Computed values

K4U3O16As2 in P21/c was studied in r²SCAN shifted to the HSE06 gap + SOC, where its direct absorption onset at α = 1 μm⁻¹ equals 3.67 eV, its calculated blueshift of the absorption onset from the bandgap equals 0.05 eV, its direct absorption onset at α = 10 μm⁻¹ equals 4.16 eV, its direct optical absorption coefficient α at λ = 589 nm equals 0.00 per μm and its photovoltaic efficiency limit of a 0.5 μm film from direct optical transitions equals 0.7 %.